Calculated properties

HSE06+SOC gives negative charge carriers (e⁻) in cubic sodium bismuthide a peak thermoelectric power factor per relaxation time at 300 K of 4.6 ×10¹⁰ W/(m K² s), a peak thermoelectric power factor per relaxation time at 600 K of 15 ×10¹⁰ W/(m K² s) and a peak thermoelectric power factor per relaxation time at 900 K of 30 ×10¹⁰ W/(m K² s).
r2SCAN+SOC gives negative charge carriers (e⁻) in ordered Mg<sub>0.2</sub>Cd<sub>0.8</sub>Te in I-4m2, #119 a peak thermoelectric power factor per relaxation time at 300 K of 1.3 ×10¹⁰ W/(m K² s), a peak thermoelectric power factor per relaxation time at 600 K of 3.6 ×10¹⁰ W/(m K² s) and a peak thermoelectric power factor per relaxation time at 900 K of 6.3 ×10¹⁰ W/(m K² s).
HSE06+SOC gives valence-band holes in ordered Mg<sub>0.5</sub>Hg<sub>0.5</sub>Te in I-42d, #122 a peak thermoelectric power factor per relaxation time at 300 K of 6.5 ×10¹⁰ W/(m K² s), a peak thermoelectric power factor per relaxation time at 600 K of 18 ×10¹⁰ W/(m K² s) and a peak thermoelectric power factor per relaxation time at 900 K of 34 ×10¹⁰ W/(m K² s).
r2SCAN+SOC predicts that valence-band holes in spinel MgRh<sub>2</sub>O<sub>4</sub> (remark: The undoped crystal's own electrons and holes change the coefficient by 10 μV/K or more up to 10¹⁸ per cm³ at 900 K, and the second set's often at heavier doping and lower temperature too. Those values hang on the gap, and on giving electrons and holes the same relaxation time. r2SCAN usually makes a gap too narrow. HSE06 gives these bands a gap of 3.12 eV; The holes are so heavy that they may hop rather than move in bands, which the calculation assumes) has a peak thermoelectric power factor per relaxation time at 300 K of 17 ×10¹⁰ W/(m K² s), a peak thermoelectric power factor per relaxation time at 600 K of 18 ×10¹⁰ W/(m K² s) and a peak thermoelectric power factor per relaxation time at 900 K of 16 ×10¹⁰ W/(m K² s).
r2SCAN+SOC predicts that electrons in BaCuScS3 in Cmcm (remark: The undoped crystal's own electrons and holes change the coefficient by 10 μV/K or more up to 10¹⁸ per cm³ at 900 K, and the second set's often at heavier doping and lower temperature too. Those values hang on the gap, and on giving electrons and holes the same relaxation time. r2SCAN usually makes a gap too narrow. HSE06 gives these bands a gap of 1.76 eV) has a peak thermoelectric power factor per relaxation time at 300 K of 4.3 ×10¹⁰ W/(m K² s), a peak thermoelectric power factor per relaxation time at 600 K of 12 ×10¹⁰ W/(m K² s) and a peak thermoelectric power factor per relaxation time at 900 K of 22 ×10¹⁰ W/(m K² s).
r2SCAN+SOC predicts that valence-band holes in Ba<sub>3</sub>Sc<sub>2</sub>TeO<sub>9</sub> in P6<sub>3</sub>mc, #186 has a peak thermoelectric power factor per relaxation time at 300 K of 10 ×10¹⁰ W/(m K² s), a peak thermoelectric power factor per relaxation time at 600 K of 22 ×10¹⁰ W/(m K² s) and a peak thermoelectric power factor per relaxation time at 900 K of 28 ×10¹⁰ W/(m K² s).
r2SCAN+SOC gives electrons in LiYSiO4 in P21/c a peak thermoelectric power factor per relaxation time at 300 K of 3.2 ×10¹⁰ W/(m K² s), a peak thermoelectric power factor per relaxation time at 600 K of 8.4 ×10¹⁰ W/(m K² s) and a peak thermoelectric power factor per relaxation time at 900 K of 13 ×10¹⁰ W/(m K² s).
HSE06+SOC predicts that negative charge carriers (e⁻) in aluminum sulfide in R-3c, #167 has a maximum S²σ/τ at 300 K for abs(S) ≥ 100 μV/K of 5.7 ×10¹⁰ W/(m K² s) and a maximum S²σ/τ at 600 K for abs(S) ≥ 100 μV/K of 16 ×10¹⁰ W/(m K² s).